[DFT (PBE)] Hf2PtNiSi4 (space group Pm): conventional cell volume (8 atoms) = 128.8 Å³
[DFT (PBE)] YRh3C (space group Pm-3m): unit cell volume (Z = 1) = 72.63 Å³, volume per atom = 14.53 Å³
[DFT (PBE)] La6AsTe2 (space group P-62m): unit cell volume (Z = 1) = 284.9 Å³
[r2SCAN meta-GGA] ordered Sn0.5Si0.5O2 (space group Pc): unit-cell volume = 205.9 Å³, number of atoms in the cell = 12, volume per atom = 17.16 Å³
[r2SCAN+rVV10] C10H12N2O10S2Zn (space group P21/c): volume of the conventional unit cell (Z = 2) = 717.8 Å³
[rVV10] ordered BaSn0.5Ge0.5F4 (space group P4mm): cell volume V (12 atoms) = 201.0 Å³
[DFT (PBE)] B3As2Sb (space group Imm2): cell volume V (12 atoms) = 184.3 Å³
[r2SCAN meta-GGA] Ta3SbS6 (space group P-62m): conventional cell volume (Z = 1) = 204.5 Å³
[MACE-MPA-0 (machine-learned potential)] InGaTe2 (space group P4/mmm): cell volume V = 114.0 Å³, number of formula units Z = 1
[vdW-DF] SrSnSSe (space group P4/mmm): unit-cell volume = 119.9 Å³, number of atoms in the cell = 4
[r2SCAN meta-GGA] W3Ta4 (space group R-3m): volume of the unit cell (hexagonal axes, 21 atoms) = 368.8 Å³, volume per atom = 17.56 Å³
[r2SCAN meta-GGA] gupeiite (Fe3Si) (remark: doubtful): conventional cell volume (16 atoms) = 177.9 Å³
[r2SCAN meta-GGA] MnNi6In (space group P4/mmm): volume of the unit cell (Z = 1) = 95.28 Å³
[r2SCAN meta-GGA] monoclinic GeP: volume of the conventional unit cell = 542.6 Å³, number of atoms in the cell = 24
[DFT (PBEsol)] NiCu5 (space group C2/m): cell volume = 134.7 Å³, number of atoms in the cell = 12
[DFT (PBEsol)] RuAg2 (space group Fm-3m): unit cell volume (Z = 4) = 227.6 Å³
[r2SCAN meta-GGA] Lu3Se2S (space group Immm): volume of the conventional unit cell (Z = 2) = 255.7 Å³
[DFT (PBEsol)] rutile RhO2: unit cell volume (6 atoms) = 61.38 Å³
[LAK] GaAl2Sb3 (space group P3m1): volume of the conventional unit cell = 184.5 Å³, number of atoms in the cell = 6
[DFT (PBEsol)] Sr2NH (space group R-3m): cell volume (hexagonal axes, 12 atoms) = 230.0 Å³
[mBEEF] ZrRhAs (space group F-43m): unit cell volume = 219.9 Å³, number of atoms in the cell = 12
[PET-OMAD-S (machine-learned potential)] Nb6RhPt (space group Pm-3): unit cell volume (8 atoms) = 134.3 Å³
[r2SCAN meta-GGA] ordered CaZn0.5Cd0.5As (space group P2/m): unit cell volume (12 atoms) = 292.5 Å³, volume per atom = 24.37 Å³
[SevenNet-l3i5 (machine-learned potential)] Sc3HfSb2C2 (space group P3m1): unit-cell volume (Z = 1) = 144.7 Å³